Simulation summary

1. Na2Sm2PaS6 (C2/m): r2SCAN+rVV10 electron density of states mass 1.1 m_e, effective density of conduction states at 300 K 2.9e+19 per cm³, distance to the next conduction band of its spin 0.15 eV, distance to the conduction bottom of the other spin 0.09 eV, hole mass 25 m_e, hole density of states mass 9.2 m_e
2. Cs4US5 (I4): r2SCAN+rVV10 energy above hull 53 meV/atom, cohesive energy 3.91 eV/atom, density 4.32 g/cm³, formation energy with spin-orbit coupling -1.480 eV/atom
3. CdBe₂Se₃ (Fdd2, orthorhombic), Be self-interstitial: r2SCAN with HSE06 band edges transition level above valence band (+2/+1) 2.39 eV, transition level below conduction band (+2/+1) 0.95 eV, transition level above valence band (+1/0) 2.45 eV, transition level below conduction band (+1/0) 0.89 eV, transition level above valence band (0/-1) 2.56 eV, transition level below conduction band (0/-1) 0.78 eV
4. Mg₅Zn (Amm2, orthorhombic): HISS density of states within about 0.2 eV of the Fermi level 0.307 states/eV per atom